Simulation summary

RuP in P21/c was studied in DFT (r2SCAN), where its cell volume V equals 322.8 Å³ and its number of atoms in the cell equals 24. BiZr₈ in I4/mmm was studied in SevenNet-l3i5 (machine-learned potential), where its cell volume V (Z = 2) equals 430.8 Å³. Within DFT (r2SCAN), As₄C₆NaNb₈ in P2/m is found to have a cell volume V of 289.8 Å³ and a number of atoms in the cell of 19. Within DFT (r2SCAN), Ga₃MoZr in Cmmm is found to have a cell volume V of 339.4 Å³ and a number of atoms in the cell of 20. Within rev-vdW-DF2, Ta2Te3 in C2/m is found to have a cell volume V of 524.4 Å³, a number of atoms in the cell of 20 and a volume per atom of 26.22 Å³. pyrite-type ruthenium(IV) sulfide was studied in DFT (r2SCAN), where its cell volume V equals 178.7 Å³ and its number of atoms in the cell equals 12. Within DFT (r2SCAN), CrCu₂NZn in P4/mmm (remark: doubtful) is found to have a cell volume V of 59.70 Å³ and a number of atoms in the cell of 5. CdPb₂S₄Sn in Pmm2 was studied in PET-MAD-S 1.6 (machine-learned potential), where its cell volume V (Z = 1) equals 196.7 Å³. AgLuTe₂ in P3̄m1 was studied in r2SCAN+rVV10, where its cell volume V (4 atoms) equals 109.8 Å³. Ca₂CuGa₄Pd₃ in P4̄m2 was studied in DFT (r2SCAN), where its cell volume V (10 atoms) equals 186.0 Å³. Within DFT (r2SCAN), BiCaClO₂ in P2₁/m is found to have a cell volume V (Z = 2) of 198.0 Å³. Within r2SCAN+U, Ca2BiCrO6 in Cmc21 is found to have a cell volume V (40 atoms) of 581.2 Å³. Ag₂GeO₆Rb₂Si in C2 was studied in MACE-MPA-0+D3(BJ) (machine-learned potential), where its cell volume V (24 atoms) equals 389.0 Å³ and its volume per atom equals 16.21 Å³. Within DFT (r2SCAN), Bi₄Sc₅Sn in I4/m is found to have a cell volume V of 536.9 Å³ and a number of atoms in the cell of 20. AgAlGa₂La in I4̄m2 was studied in DFT (r2SCAN), where its cell volume V equals 204.3 Å³ and its number of formula units Z equals 2. Within DFT (r2SCAN), B20 RhGe in P213 is found to have a cell volume V of 118.1 Å³ and a number of atoms in the cell of 8. NiAs-type platinum monobismuthide was studied in DFT (r2SCAN), where its cell volume V equals 92.04 Å³ and its number of formula units Z equals 2. Within DFT (r2SCAN), Ga₃Rh in P4₂/mnm is found to have a cell volume V of 277.0 Å³ and a number of atoms in the cell of 16. Within DFT-PBEsol, aluminum orthoniobate in F4̄3m is found to have a cell volume V (24 atoms) of 568.1 Å³. CrNbO₆PbSr in F4̄3m was studied in PET-OMat-S (machine-learned potential), where its cell volume V (40 atoms) equals 517.5 Å³. Cu₂HfMgSe₄ in P3̄m1 was studied in DFT-PBEsol, where its cell volume V equals 184.0 Å³, its number of atoms in the cell equals 8 and its volume per atom equals 23.00 Å³. HfWRu in P21/m was studied in DFT (r2SCAN), where its cell volume V equals 793.0 Å³ and its number of formula units Z equals 16. B₂O₆ScSm in R3̄ was studied in hybrid DFT (HSE06), where its cell volume V (hexagonal axes, 30 atoms) equals 338.7 Å³. Within DFT-PBE, Cl₇Nb₃Se₅ in P2₁/m (remark: it relaxed far from the starting structure) is found to have a cell volume V (Z = 2) of 949.8 Å³.